crystal	symmetry	functional	result
Re2AuPdN4	Pm	r2SCAN	cell volume V 92.72 Å³; number of formula units Z 1; volume per atom 11.59 Å³
Ni2Cu3Co3	Pmm2	PET-OMat-S (machine-learned potential)	cell volume V (Z = 1) 89.28 Å³
GaY2SbO7	Imma	r2SCAN	cell volume V 528.9 Å³; number of atoms in the cell 44
Al3Sr3Si2SbO14	P321	r2SCAN	cell volume V 293.6 Å³; number of atoms in the cell 23
GaRh5CoMo	Pmmm	r2SCAN	cell volume V (Z = 1) 107.6 Å³
GaInNa2Ge4N8	P-4	r2SCAN+rVV10	cell volume V 194.9 Å³; number of formula units Z 1; volume per atom 12.18 Å³
B2 CsCl	-	RPBE	cell volume V 84.30 Å³; number of atoms in the cell 2; volume per atom 42.15 Å³
BiSc2P	P6_3/mmc	r2SCAN	cell volume V 181.0 Å³; number of atoms in the cell 8